{"formula": "BiSbRuFeO6", "sg": "R3", "xc": "MACE-MPA-0 (machine-learned potential)", "unit cell volume (hexagonal axes, Z = 3) [Å³]": 389.7}